compound  space group  case  theory  result
BaGeO3  P212121  interstitial O  r2SCAN with HSE06 band edges  transition level above valence band (-1/-2) 3.26 eV; transition level below conduction band (-1/-2) 2.23 eV
Ra2OCl2  Ibam, #72  -  r2SCAN+rVV10  electron mass (along b) 0.36 m_e; electron mass (along c) 0.38 m_e; electron mass (along a) 0.39 m_e
Ti4NbNi  P4/mmm, #123  -  r2SCAN meta-GGA  mean Bader charge (Nb) -0.75 e; mean Bader charge (Ni) -1.41 e
Rb6BrF5  C2/m, #12  -  r2SCAN+rVV10  energy above hull 56 meV/atom; cohesive energy 3.61 eV/atom; density 3.85 g/cm³